Calculations on PbBeSi2O6 (C2/c) with DFT-r2SCAN yield a unit cell volume (40 atoms) of 501.6 Å³. Calculations on BaAgSi2 (Cmcm) with DFT-r2SCAN yield a unit cell volume (16 atoms) of 373.1 Å³. With DFT-r2SCAN, we obtain for Hg3Zn3Se5Te (P3m1) a unit cell volume of 324.5 Å³, a number of formula units Z of 1 and a volume per atom of 27.04 Å³. Calculations on ScZr2NbO8 (I-4) with DFT-r2SCAN yield a unit cell volume of 266.6 Å³, a number of atoms in the cell of 24 and a volume per atom of 11.11 Å³. Calculations on NaGaGe2O6 pyroxene with r2SCAN+rVV10 yield a unit cell volume (Z = 4) of 449.2 Å³ and a volume per atom of 11.23 Å³. Calculations on BaMgMoWO8 (I-4) with PET-OMAD-S (machine-learned potential) yield a unit cell volume (Z = 2) of 328.3 Å³. With PET-OMAD-S (machine-learned potential), we obtain for CaZn2Sn2 (I4/mmm) a unit cell volume (10 atoms) of 227.5 Å³ and a volume per atom of 22.75 Å³. With DFT-r2SCAN, we obtain for W4BeB3 (Pmm2) a unit cell volume of 84.48 Å³ and a number of formula units Z of 1. With revTPSS, we obtain for KMo5SeS9 (P-1) a unit cell volume (32 atoms) of 751.0 Å³. With r2SCAN+rVV10, we obtain for K2NaPO4 (I-4) a unit cell volume (Z = 2) of 242.2 Å³. Calculations on KZnBi (P4/nmm) with SevenNet-0 (machine-learned potential) yield a unit cell volume of 194.8 Å³ and a number of formula units Z of 2. Calculations on YInN2 (P-3m1) with DFT-PBEsol yield a unit cell volume (12 atoms) of 161.2 Å³. With PET-OMAD-S (machine-learned potential), we obtain for Cd4S2SeTe (R3m) a unit cell volume (hexagonal axes, 24 atoms) of 666.2 Å³. Calculations on In4SeS2 (R-3m) with rVV10 yield a unit cell volume (hexagonal axes) of 548.0 Å³ and a number of atoms in the cell of 21. With DFT-PBE, we obtain for LiCr2Te4 (Fd-3m) a unit cell volume of 1484 Å³ and a number of formula units Z of 8. Calculations on InHf2Zr3N4 (C2/m) with DFT-PBEsol yield a unit cell volume (Z = 2) of 285.5 Å³.